Calculated properties

We ran r2SCAN+D4 on HLiO (P4/nmm) and found that its magnetic moment per formula unit is 0.00 μB. When NbO10V3 (Pc) is calculated with r2SCAN+U, the magnetic moment per formula unit is 0.00 μB. When CsVCl3 (P63/mmc) is calculated with GGA-PBEsol (remark: doubtful: the run may have ended in a false, metastable or unconverged electronic or spin state; other calculations of this phase find no net moment), the magnetic moment is 2.2 μB per formula unit. When Ge2MnPd (P-3m1) is calculated with r2SCAN meta-GGA, the net moment per formula unit is 3.43 μB. When Na4P2S6 (C2/m) is calculated with r2SCAN+rVV10, the net magnetic moment is 0.00 μB per formula unit. We ran r2SCAN meta-GGA on half-Heusler HfIrSb and found that its total spin moment per formula unit is 0.00 μB. We ran r2SCAN meta-GGA on GaNdNi (P4/nmm) (remark: 4f moments left out) and found that its total spin moment is 0.00 μB/formula unit. We ran r2SCAN meta-GGA on Bi3Ho8O8Te (P-3m1) (remark: 4f moments left out) and found that its magnetic moment is 0.00 μB per formula unit. We ran r2SCAN meta-GGA on In2Y3 (P4/mbm) and found that its total spin moment per formula unit is 0.00 μB. We ran r2SCAN meta-GGA on Ca3Hf2Ge (Pc) and found that its magnetic moment per formula unit is 0.07 μB. When Au3TiZn2 (P4/mmm) is calculated with GGA-PBEsol (remark: other calculations of this phase find no net moment), the magnetic moment per formula unit is 0.69 μB. We ran r2SCAN meta-GGA on Lu2Ni2Br (P63/mmc) and found that its M_tot per f.u. is 0.00 Bohr magnetons. We ran MS-PBEl on Er2BiTe (R-3m) (remark: another spin order may be lower) and found that its magnetic moment is 5.22 μB per formula unit. When Mg2MnO3 (P-3m1) is calculated with r2SCANh, the M_tot per f.u. is 0.00 Bohr magnetons. We ran r2SCAN+rVV10 on AuLa16Pd15Sb32 (I-42m) and found that its net magnetisation is 0.00 μB per formula unit. When AlB2-type B2Zr is calculated with r2SCAN meta-GGA, the magnetic moment is 0.00 μB/formula unit.